DFT results

Sc5SbTe4 [I4/m] / r²SCAN+rVV10, with independent particles / Im(ñ) of the film at 365 nm 1.35 / film refractive index at 365 nm 2.72
W2ReC3 [P-6m2] / r²SCAN, with independent particles / Im(ñ) of the film at 365 nm 2.56 / film refractive index at 365 nm 3.95